BaCaZnTe$_3$ (Cmcm) by MS-PBEl -> volume of the unit cell 838.3 Å³, number of formula units Z 4
Ag$_4$TeS$_5$ (I4/m) by GGA-PBEsol -> unit cell volume (20 atoms) 369.8 Å³, volume per atom 18.49 Å³
YNi$_3$Al$_2$ (P6/mmm) by r²SCAN -> unit cell volume 87.96 Å³, number of formula units Z 1, volume per atom 14.66 Å³
Ge$_2$H$_4$O$_2$SSe (Pc) by rVV10 -> unit cell volume 296.1 Å³, number of formula units Z 2
AgYTe$_2$ (P$\bar{4}$2$_1$m) by r2SCAN+rVV10 -> volume of the conventional unit cell 234.4 Å³, number of atoms in the cell 8
Hf$_2$Zr$_2$CN$_3$ (R$\bar{3}$m) by GGA-PBEsol -> unit-cell volume (hexagonal axes) 284.6 Å³, number of formula units Z 3, volume per atom 11.86 Å³
Sc2GeSe4 (Fd-3m) by r2SCAN+rVV10 -> unit cell volume 1425 Å³, number of formula units Z 8
HfRuIrIn (F-43m) by mBEEF -> unit cell volume 259.8 Å³, number of atoms in the cell 16
KAgSiO$_3$ (C2/c) by MACE-MPA-0 (machine-learned potential) -> unit cell volume 368.9 Å³, number of formula units Z 4
Ba$_2$Rh$_3$PdH (R3m) by r²SCAN -> cell volume V (hexagonal axes) 385.8 Å³, number of atoms in the cell 21
Au$_7$Sn (Fm$\bar{3}$m) by r2SCAN-L -> unit-cell volume 599.9 Å³, number of atoms in the cell 32
Ru$_2$AgCu$_3$ (Pm) by GGA-PBEsol -> volume of the unit cell (Z = 1) 78.91 Å³
FeCo$_5$Ni$_2$ (I4/mmm) by EAM (force field) -> conventional cell volume 178.2 Å³, number of atoms in the cell 16
CaCr$_6$Sn (P2$_1$/m) by r²SCAN -> unit-cell volume 276.3 Å³, number of atoms in the cell 16
Hf$_2$IrSi$_2$ (Immm) by r²SCAN -> unit cell volume 162.3 Å³, number of formula units Z 2, volume per atom 16.23 Å³
Nb$_6$Ni$_7$Ga$_6$ (P$\bar{4}$m2) by GGA-PBE -> volume of the conventional unit cell (19 atoms) 292.0 Å³